Simulation summary

crystal & symmetry & method & remark & energy relative to the ordered P2/c structure [meV per atom] \\
\hline
orthorhombic vanadium tantalum sulfide VTaS$_4$ & Pnc2 & hybrid DFT (HSE06) & doubtful: it includes the strain energy of another functional's geometry & 6.430 \\